Calculated properties

We ran DFT-r2SCAN on ordered Sc$_2$Te$_{0.5}$Se$_{0.5}$ [P2$_1$/m] and found that its magnon bandwidth is 450 meV.
We ran DFT-r2SCAN on intermetallic Ti$_3$Ta$_3$Sn$_2$ [Pmm2] and found that its magnon bandwidth is 383 meV.
We ran DFT-r2SCAN on ScPaMoO6 [P-31c] and found that its magnon bandwidth is 23 meV.
When the calcium iron oxide Ca$_2$FeO$_4$ [I4/mmm] is calculated with DFT-r2SCAN, the magnon bandwidth is 326 meV.
We ran DFT-r2SCAN on intermetallic La$_2$ScMg$_3$ [P4/mmm] and found that its magnon bandwidth is 253 meV.